Simulation summary

cobalt bismuth selenide (Co3Bi2Se2) (C2/m)
functional: r2SCAN+rVV10
formation energy: -0.07 eV/atom

Mg4Mn3S6Se (R3m)
functional: r2SCAN
formation energy: -1.37 eV/atom

Ge3Si5 (I-42m)
functional: LDA
remark: doubtful: it includes the strain energy of another functional's geometry
formation energy: 0.02 eV/atom

La2Au4InAl3 (P-4m2)
functional: r2SCAN
formation energy: -0.79 eV/atom

zinc beryllium selenide (ZnBe3Se4) (P3m1)
functional: r2SCAN+rVV10
formation energy: -0.88 eV/atom

Al4As3Ga2N3 (P3m1)
functional: MACE-MPA-0 (machine-learned potential)
formation energy: -0.44 eV/atom

gadolinium palladium hydride (GdPdH4) (Cmcm)
functional: r2SCAN
formation energy: -0.50 eV/atom

Na5Li3Br8 (R-3m)
functional: r2SCAN
formation energy: -1.77 eV/atom